Calculated properties

formula, space group, theory, result
Cu₂InGaTe₂Se₂, "C2, no. 5", r²SCAN+rVV10, cell volume V 408.8 Å³; number of formula units Z 2
SnSi₅Ge₆, "Pm, no. 6", PBE, cell volume V (Z = 1) 278.8 Å³
NbSn2, Fddd, PET-MAD-S 1.6 (machine-learned potential), unit cell volume (48 atoms) 1077 Å³
C₂₀H₁₃ClS, "P-1, no. 2", r²SCAN+rVV10, unit cell volume (Z = 2) 736.4 Å³; volume per atom 10.52 Å³
Ti3Ir2NiAl2Si, Amm2, SevenNet-l3i5 (machine-learned potential), unit-cell volume (Z = 2) 257.8 Å³
In₂AsAlN₄, "I-4, no. 82", PBEsol, unit cell volume (16 atoms) 224.8 Å³; volume per atom 14.05 Å³
AlB₂N₂P, "P3m1, no. 156", r2SCAN, unit-cell volume (Z = 1) 57.36 Å³; volume per atom 9.560 Å³
Sm2Ru5Ga9, I4/mmm, r2SCAN, conventional cell volume (Z = 2) 512.0 Å³
MgRuO₄, "I4₁/amd, no. 141", HSE06, unit cell volume 293.4 Å³; number of formula units Z 4
ferroelectric orthorhombic HfO₂, -, rev-vdW-DF2, volume of the conventional unit cell 131.2 Å³; number of atoms in the cell 12
Zn₂SSe, "I4₁/amd, no. 141", MACE-MPA-0 (machine-learned potential), unit cell volume 286.8 Å³; number of atoms in the cell 16
BeCoO2, Pna21, r²SCAN+U, unit cell volume (Z = 4) 144.8 Å³
α-Bi₂O₃, -, MACE-MPA-0 (machine-learned potential), volume of the unit cell (20 atoms) 344.7 Å³
CuAc4HgGe2, R-3m, PET-OMat-S (machine-learned potential), "conventional cell volume (hexagonal axes, 24 atoms) 718.3 Å³"
LiCrVCl6, Fdd2, PBE, cell volume V (72 atoms) 1619 Å³; volume per atom 22.48 Å³
ZnCdSe₂, "Cmmm, no. 65", WC, unit cell volume 435.6 Å³; number of atoms in the cell 16